Simulation summary

r²SCAN gives orthorhombic HgRuTh (Cmcm) an electric field gradient (EFG) Vzz at ruthenium nuclei of -13.1 ×10²¹ V/m² and a ηQ(Ru) of 0.28.
r²SCAN gives trigonal Al2BaSi2O8 (P-3) an electric field gradient (EFG) Vzz at barium nuclei of 2.28 ×10²¹ V/m², a ηQ(Ba) of 0.00, an abs(CQ) for Ba of 13.0 MHz, a highest Ba NQR frequency of 6.49 MHz, an electric field gradient (EFG) Vzz at aluminum nuclei of -0.85 ×10²¹ V/m² and a ηQ(Al) of 0.00.
r2SCAN+rVV10 predicts that Hg4MnTe5 (I-4) has an electric field gradient (EFG) Vzz at manganese nuclei of 0.154 ×10²¹ V/m², a ηQ(Mn) of 0.00, an abs(CQ) for Mn of 1.23 MHz and a highest Mn NQR frequency of 0.368 MHz.
r2SCAN+U gives monoclinic NiHgAgF6 (C2/c) an electric field gradient (EFG) Vzz at silver nuclei of -14.3 ×10²¹ V/m², an electric field gradient (EFG) Vzz at nickel nuclei of 0.62 ×10²¹ V/m², a ηQ(Ni) of 0.73, an abs(CQ) for Ni of 2.44 MHz and a highest Ni NQR frequency of 1.32 MHz.
r2SCAN+rVV10 gives CmHCl2 (R3m) an electric field gradient (EFG) Vzz at hydrogen nuclei of -0.53 ×10²¹ V/m², a ηQ(H) of 0.01, an abs(CQ) for H of 0.036 MHz and a highest H NQR frequency of 0.027 MHz.
r2SCAN+rVV10 predicts that monoclinic CrRbP2Se4S3 (C2) has an electric field gradient (EFG) Vzz at rubidium nuclei of 3.25 ×10²¹ V/m², a ηQ(Rb) of 0.62, an abs(CQ) for Rb of 10.5 MHz, a highest Rb NQR frequency of 5.57 MHz, an electric field gradient (EFG) Vzz at chromium nuclei of -0.42 ×10²¹ V/m² and a ηQ(Cr) of 0.08.
r²SCAN gives tetragonal AlPd4Sc5 (P4/mmm) an electric field gradient (EFG) Vzz at aluminum nuclei of -0.82 ×10²¹ V/m², a ηQ(Al) of 0.00, an abs(CQ) for Al of 2.89 MHz and a highest Al NQR frequency of 0.868 MHz.
r²SCAN gives tetragonal AlHfRu2 (P4/mmm) an electric field gradient (EFG) Vzz at ruthenium nuclei of -5.68 ×10²¹ V/m², a ηQ(Ru) of 0.02, an abs(CQ) for Ru of 63.2 MHz, a highest Ru NQR frequency of 19.0 MHz, an electric field gradient (EFG) Vzz at hafnium nuclei of 2.57 ×10²¹ V/m² and a ηQ(Hf) of 0.00.
r²SCAN gives LaPt4Zn (P-6m2) an electric field gradient (EFG) Vzz at lanthanum nuclei of 7.84 ×10²¹ V/m², a ηQ(La) of 0.00, an abs(CQ) for La of 39.0 MHz, a highest La NQR frequency of 8.37 MHz, an electric field gradient (EFG) Vzz at zinc nuclei of -9.03 ×10²¹ V/m² and a ηQ(Zn) of 0.00.
r²SCAN gives tetragonal Ga4Rh2Ru (I4/mmm) an electric field gradient (EFG) Vzz at ruthenium nuclei of -2.88 ×10²¹ V/m², a ηQ(Ru) of 0.00, an abs(CQ) for Ru of 32.1 MHz, a highest Ru NQR frequency of 9.62 MHz, an electric field gradient (EFG) Vzz at rhodium nuclei of -3.89 ×10²¹ V/m² and a ηQ(Rh) of 0.36.
r²SCAN predicts that LiCuRuF6 (Pc) has an electric field gradient (EFG) Vzz at lithium nuclei of 0.073 ×10²¹ V/m², a ηQ(Li) of 0.71, an abs(CQ) for Li of 0.070 MHz, a highest Li NQR frequency of 0.038 MHz, an electric field gradient (EFG) Vzz at copper nuclei of -19.0 ×10²¹ V/m² and a ηQ(Cu) of 0.07.
r2SCAN+rVV10 gives monoclinic Np2Tl3KTe6 (C2/m) an electric field gradient (EFG) Vzz at potassium nuclei of -1.18 ×10²¹ V/m², a ηQ(K) of 0.55, an abs(CQ) for K of 1.73 MHz and a highest K NQR frequency of 0.906 MHz.
r²SCAN gives cubic ZnRh3C (Pm-3m) an electric field gradient (EFG) Vzz at rhodium nuclei of -0.33 ×10²¹ V/m², a ηQ(Rh) of 0.00, an electric field gradient (EFG) Vzz at zinc nuclei of 0.00 ×10²¹ V/m² and an electric field gradient (EFG) Vzz at carbon nuclei of 0.00 ×10²¹ V/m².
r2SCAN+rVV10 gives monoclinic SnCsAs (C2/m) an electric field gradient (EFG) Vzz at cesium nuclei of -6.00 ×10²¹ V/m², a ηQ(Cs) of 0.52, an abs(CQ) for Cs of 0.497 MHz, a highest Cs NQR frequency of 0.104 MHz, an electric field gradient (EFG) Vzz at tin nuclei of 19.5 ×10²¹ V/m² and a ηQ(Sn) of 0.74.
r²SCAN gives Cs2Ac2Ti3O10 (I4/mmm) an electric field gradient (EFG) Vzz at cesium nuclei of 10.6 ×10²¹ V/m², a ηQ(Cs) of 0.00, an abs(CQ) for Cs of 0.876 MHz, a highest Cs NQR frequency of 0.188 MHz, an electric field gradient (EFG) Vzz at actinium nuclei of 2.15 ×10²¹ V/m² and a ηQ(Ac) of 0.00.
r2SCAN+U predicts that MnAl2(PO4)2(OH)2·8H2O (P-1) has an electric field gradient (EFG) Vzz at manganese nuclei of 1.72 ×10²¹ V/m², a ηQ(Mn) of 0.76, an abs(CQ) for Mn of 13.7 MHz, a highest Mn NQR frequency of 3.78 MHz, an electric field gradient (EFG) Vzz at phosphorus nuclei of -0.89 ×10²¹ V/m² and a ηQ(P) of 0.60.
r2SCAN+rVV10 predicts that monoclinic UH2Br2 (C2/m) has an electric field gradient (EFG) Vzz at hydrogen nuclei of -0.55 ×10²¹ V/m², a ηQ(H) of 0.02, an abs(CQ) for H of 0.038 MHz, a highest H NQR frequency of 0.029 MHz, an electric field gradient (EFG) Vzz at bromine nuclei of 5.28 ×10²¹ V/m² and a ηQ(Br) of 0.17.
r2SCAN+U gives orthorhombic MnGdGe2O7 (Cmme) an electric field gradient (EFG) Vzz at gadolinium nuclei of 17.9 ×10²¹ V/m², a ηQ(Gd) of 0.58, an abs(CQ) for Gd of 550 MHz, a highest Gd NQR frequency of 290 MHz, an electric field gradient (EFG) Vzz at manganese nuclei of 2.50 ×10²¹ V/m² and a ηQ(Mn) of 0.07.
r²SCAN predicts that monoclinic Ga3Ni4Ti2 (C2/m) has an electric field gradient (EFG) Vzz at titanium nuclei of 2.71 ×10²¹ V/m², a ηQ(Ti) of 0.25, an abs(CQ) for Ti of 16.2 MHz and a highest Ti NQR frequency of 3.45 MHz.
r²SCAN predicts that Ti2Fe2CoRhGa2 (P-4m2) has an electric field gradient (EFG) Vzz at titanium nuclei of 0.64 ×10²¹ V/m², a ηQ(Ti) of 0.85, an abs(CQ) for Ti of 3.84 MHz, a highest Ti NQR frequency of 0.759 MHz, an electric field gradient (EFG) Vzz at cobalt nuclei of -0.57 ×10²¹ V/m² and a ηQ(Co) of 0.12.
r²SCAN predicts that monoclinic Al2Ga2Ag3 (C2/m) has an electric field gradient (EFG) Vzz at gallium nuclei of 5.31 ×10²¹ V/m², a ηQ(Ga) of 0.85, an abs(CQ) for Ga of 22.0 MHz, a highest Ga NQR frequency of 12.2 MHz, an electric field gradient (EFG) Vzz at aluminum nuclei of 1.88 ×10²¹ V/m² and a ηQ(Al) of 0.41.
r²SCAN gives La2Zn6Ge3 (P-62m) an electric field gradient (EFG) Vzz at lanthanum nuclei of -3.82 ×10²¹ V/m², a ηQ(La) of 0.00, an abs(CQ) for La of 19.0 MHz, a highest La NQR frequency of 4.08 MHz, an electric field gradient (EFG) Vzz at germanium nuclei of 4.79 ×10²¹ V/m² and a ηQ(Ge) of 0.02.
r²SCAN predicts that Mg2Pt3Zn4 (C2/m) has an electric field gradient (EFG) Vzz at magnesium nuclei of 2.12 ×10²¹ V/m², a ηQ(Mg) of 0.02, an abs(CQ) for Mg of 10.2 MHz and a highest Mg NQR frequency of 3.07 MHz.
r²SCAN predicts that monoclinic AuPd6La2B (C2/m) has an electric field gradient (EFG) Vzz at boron nuclei of -0.26 ×10²¹ V/m² and a ηQ(B) of 0.28.
r²SCAN gives HgAl2S4 (Fd-3m) an electric field gradient (EFG) Vzz at mercury nuclei of 0.00 ×10²¹ V/m², an electric field gradient (EFG) Vzz at aluminum nuclei of -0.53 ×10²¹ V/m², a ηQ(Al) of 0.00, an abs(CQ) for Al of 1.88 MHz, a highest Al NQR frequency of 0.565 MHz and an electric field gradient (EFG) Vzz at sulfur nuclei of 3.47 ×10²¹ V/m².
r2SCAN+U gives tetragonal Cr2CdYO8 (I-4m2) an electric field gradient (EFG) Vzz at yttrium nuclei of 6.65 ×10²¹ V/m², a ηQ(Y) of 0.00, an electric field gradient (EFG) Vzz at cadmium nuclei of -0.54 ×10²¹ V/m² and a ηQ(Cd) of 0.00.
r²SCAN predicts that tetragonal PdNiLaP2 (P4/nmm) has an electric field gradient (EFG) Vzz at lanthanum nuclei of -1.92 ×10²¹ V/m², a ηQ(La) of 0.00, an abs(CQ) for La of 9.58 MHz, a highest La NQR frequency of 2.05 MHz, an electric field gradient (EFG) Vzz at nickel nuclei of -0.46 ×10²¹ V/m² and a ηQ(Ni) of 0.00.
r²SCAN predicts that tetragonal Al2IrMgBa (P4/mmm) has an electric field gradient (EFG) Vzz at barium nuclei of -0.87 ×10²¹ V/m², a ηQ(Ba) of 0.00, an abs(CQ) for Ba of 4.99 MHz, an electric field gradient (EFG) Vzz at magnesium nuclei of -5.13 ×10²¹ V/m² and a ηQ(Mg) of 0.00.
r²SCAN gives monoclinic Ga2CuZr2 (C2/m) an electric field gradient (EFG) Vzz at copper nuclei of 1.96 ×10²¹ V/m², a ηQ(Cu) of 0.04, an abs(CQ) for Cu of 10.4 MHz and a highest Cu NQR frequency of 5.20 MHz.
r²SCAN gives orthorhombic RePbO4Cl (Pmn21) an electric field gradient (EFG) Vzz at chlorine nuclei of -3.67 ×10²¹ V/m², a ηQ(Cl) of 0.96, an abs(CQ) for Cl of 7.26 MHz and a highest Cl NQR frequency of 4.15 MHz.
r2SCAN+U predicts that rhombohedral HgCoC2O6 (R-3) has an electric field gradient (EFG) Vzz at cobalt nuclei of 10.2 ×10²¹ V/m², a ηQ(Co) of 0.01, an abs(CQ) for Co of 104 MHz, a highest Co NQR frequency of 22.2 MHz and a ηQ(C) of 0.00.
r²SCAN gives FeCo2Ni3 (P21/m) an electric field gradient (EFG) Vzz at iron nuclei of -1.44 ×10²¹ V/m² and a ηQ(Fe) of 0.96.